Calculated properties

Compound	Symmetry	Case	Theory	Remark	Result
Pd3AuZn4	P4/mmm	Hg substituting for Au, 1 in 4	r2SCAN	-	D(E) averaged from about 0.4 eV below to about 0.4 eV above E_F 0.279 states/eV per atom
tetragonal Cr₄InCuSe₈	I-4m2	-	r2SCAN	-	D(E) averaged from about 0.4 eV below to about 0.4 eV above E_F 0.142 states/eV per atom; spin polarization P close to the Fermi level 61.99 %; largest on-site spin moment 3.120 Bohr magnetons
orthorhombic SnGa₂Ti₅	Fmmm	Ge_{Sn} defect, 1 out of 4	r2SCAN+SOC	-	D(E) averaged from about 0.4 eV below to about 0.4 eV above E_F 1.135 states/eV per atom
tetragonal GaPd₇Ca₂P₃	I-4m2	-	r2SCAN+D3(BJ)	-	D(E) averaged from about 0.4 eV below to about 0.4 eV above E_F 0.376 states/eV per atom
tetragonal NiCa₂O₃Br	P4/nmm	-	rVV10	-	D(E) averaged from about 0.4 eV below to about 0.4 eV above E_F 0.280 states/eV per atom; spin polarization P close to the Fermi level 37.94 %; G_H 33.02 GPa; E_VRH 83.07 GPa; elastic constant C11 146.6 GPa; elastic constant C12 65.23 GPa
Ta3Nb4N7	Amm2	Hf substituting for Nb (site 4 of 4), 25% Hf	mBEEF	-	D(E) averaged from about 0.4 eV below to about 0.4 eV above E_F 0.237 states/eV per atom
orthorhombic Ti₂S₃Te	Pmn2₁	-	rev-vdW-DF2	-	D(E) averaged from about 0.4 eV below to about 0.4 eV above E_F 0.395 states/eV per atom
rhombohedral Ge₇Si₆C	R3m	pressurized to 12 GPa	r2SCAN	-	D(E) averaged from about 0.4 eV below to about 0.4 eV above E_F 0.069 states/eV per atom
Ti2Co5NiAl4	I4/mmm	+0.5% uniaxial strain along [001]	r2SCAN	-	D(E) averaged from about 0.4 eV below to about 0.4 eV above E_F 0.679 states/eV per atom; energy difference ΔE with respect to the unstrained lattice 0.266 meV per atom; uniaxial stress σ (positive in tension) 0.761 GPa
hexagonal ZnMg₇	P-6m2	-	rVV10	doubtful	D(E) averaged from about 0.4 eV below to about 0.4 eV above E_F 0.339 states/eV per atom
monoclinic Pt₃Pd₅V₄	C2	+4.5% equibiaxial strain in (001), other strain components zero	PBEsol	-	D(E) averaged from about 0.4 eV below to about 0.4 eV above E_F 0.908 states/eV per atom; energy difference ΔE with respect to the unstrained lattice 80.17 meV per atom; mean in-plane normal stress in the tension-positive convention 18.27 GPa
monoclinic copper germanium telluride	Cm	Imm2 site ordering	HSE06	-	D(E) averaged from about 0.4 eV below to about 0.4 eV above E_F 0.097 states/eV per atom
orthorhombic CoTa	Pmma	-	PBEsol	-	D(E) averaged from about 0.4 eV below to about 0.4 eV above E_F 1.064 states/eV per atom
tetragonal Zn₄Pt₃Rh	P4/mmm	Ga_{Zn} defect, 1 out of 16	PBEsol	doubtful: the cells may differ in a second way, such as a distortion that only some of them made, so their differences needn't come from the stated change	D(E) averaged from about 0.4 eV below to about 0.4 eV above E_F 0.276 states/eV per atom
tetragonal Ni₄MnY₂P₃	P-4m2	Nᵢ⁰ defect, 40-atom host supercell	r2SCAN+rVV10	-	D(E) averaged from about 0.4 eV below to about 0.4 eV above E_F 0.515 states/eV per atom; spin polarization P close to the Fermi level 1.65 %; total spin moment m_s of the cell 16.27 Bohr magnetons; largest on-site spin moment 3.666 Bohr magnetons
tetragonal Rh₂RuCuTi₈	I4/mmm	-	PBEsol	-	D(E) averaged from about 0.4 eV below to about 0.4 eV above E_F 0.720 states/eV per atom; G_H 81.33 GPa; E_VRH 210.1 GPa; elastic constant C11 272.9 GPa; elastic constant C12 112.0 GPa; elastic constant C13 128.6 GPa
tetragonal CuTaGe₂	P4/nmm	Bᵢ⁰ defect, 32-atom host supercell	r2SCAN	-	D(E) averaged from about 0.4 eV below to about 0.4 eV above E_F 0.260 states/eV per atom
TiPdNi4	F-43m	neutral Pd vacancy, 24-atom cell	HSE06	-	D(E) averaged from about 0.4 eV below to about 0.4 eV above E_F 0.555 states/eV per atom
orthorhombic Sc₃AsS₂	Immm	Asᵢ⁰ defect, 30-atom host supercell	PBEsol	-	D(E) averaged from about 0.4 eV below to about 0.4 eV above E_F 0.404 states/eV per atom
B2 PdAl	Pm-3m	Pt substituting for Pd, 1 in 16	HSE06	-	D(E) averaged from about 0.4 eV below to about 0.4 eV above E_F 0.283 states/eV per atom
orthorhombic PtTa₄	Fmmm	-	PBEsol	-	D(E) averaged from about 0.4 eV below to about 0.4 eV above E_F 0.995 states/eV per atom
ZnHg2Te3	I212121	-	r2SCAN	-	D(E) averaged from about 0.4 eV below to about 0.4 eV above E_F 0.059 states/eV per atom
tetragonal WMoB	P4/nbm	superlattice with 2/2 periodicity	r2SCAN	-	D(E) averaged from about 0.4 eV below to about 0.4 eV above E_F 0.551 states/eV per atom
hexagonal CuYP	P6₃/mmc	V_{P}⁰ defect, 24-atom host supercell	r2SCAN	-	D(E) averaged from about 0.4 eV below to about 0.4 eV above E_F 0.506 states/eV per atom
trigonal Ni₃Fe₃C₂	P321	superlattice with 1/1 periodicity	LDA	-	D(E) averaged from about 0.4 eV below to about 0.4 eV above E_F 1.081 states/eV per atom; spin polarization P close to the Fermi level -24.70 %; largest on-site spin moment 1.153 Bohr magnetons
FeCoSi	P-62m	neutral Fe-on-Co antisite, 27-atom cell	LDA	-	D(E) averaged from about 0.4 eV below to about 0.4 eV above E_F 1.026 states/eV per atom; spin polarization P close to the Fermi level -47.53 %; total spin moment m_s of the cell 24.29 Bohr magnetons; largest on-site spin moment 2.193 Bohr magnetons
SrMgPd5P2	P4/mmm	Se substituting for P, 1 in 8	AM05	-	D(E) averaged from about 0.4 eV below to about 0.4 eV above E_F 0.354 states/eV per atom
CrCuAl	P4/nmm	-	PBEsol	-	D(E) averaged from about 0.4 eV below to about 0.4 eV above E_F 0.474 states/eV per atom
tetragonal Hf₂SbAsBi₂	P4mm	-	LDA	doubtful	D(E) averaged from about 0.4 eV below to about 0.4 eV above E_F 0.290 states/eV per atom
tetragonal AuPd₄Ca₅	P4/mmm	Ca_{Pd}⁰ defect (next to 8 Ca and 6 Pd), 40-atom host supercell	r2SCAN	-	D(E) averaged from about 0.4 eV below to about 0.4 eV above E_F 0.383 states/eV per atom
Cr2Te2BrI	-	Pb substituting for Cr (next to 2 Br and 4 Te) in a sheet, 1 in 12	r2SCAN	-	D(E) averaged from about 0.4 eV below to about 0.4 eV above E_F 0.228 states/eV per atom; spin polarization P close to the Fermi level 45.73 %; total spin moment m_s of the cell 32.77 Bohr magnetons; largest on-site spin moment 3.243 Bohr magnetons
tetragonal GaTlIr₂Fe₂Hf₂	P-4m2	-	PBEsol	-	D(E) averaged from about 0.4 eV below to about 0.4 eV above E_F 0.459 states/eV per atom